First-principles data

Calculations on Al5Rh6Mn (Cmmm) with GGA-PBEsol yield a density of states within about 0.4 eV of the Fermi level of 0.257 states/eV per atom, a spin polarisation near the Fermi level of 15.85 %, a shear modulus (Hill average) of 111.9 GPa, a Young's modulus (Hill average) of 285.2 GPa, a largest spin moment on one atom of 3.662 μB and a Poisson's ratio (Hill average) of 0.275. With GGA-PBEsol, we obtain for a N atom occupying an O lattice site in Ti6CO2 (P-31m) (1-in-6 replacement) a density of states within about 0.4 eV of the Fermi level of 0.840 states/eV per atom. With SOGGA, we obtain for In2Ag2MgSr (C2/m) a density of states within about 0.4 eV of the Fermi level of 0.416 states/eV per atom. With GGA-PBEsol, we obtain for Ir2Fe2O7 (Fd-3m) (remark: not the ground state) a density of states within about 0.4 eV of the Fermi level of 0.844 states/eV per atom, a spin polarisation near the Fermi level of -20.63 %, a shear modulus (Hill average) of 78.48 GPa, a Young's modulus (Hill average) of 206.9 GPa, an elastic constant C11 of 344.1 GPa and an elastic constant C12 of 112.8 GPa.